Computed values

Ge1 O8 Ti3 (Pmmm) by r2SCAN meta-GGA → mean atomic volume 10.2 A^3/atom
PtAu3Al4 (R3) by r2SCAN meta-GGA → mean atomic volume 15.9 A^3/atom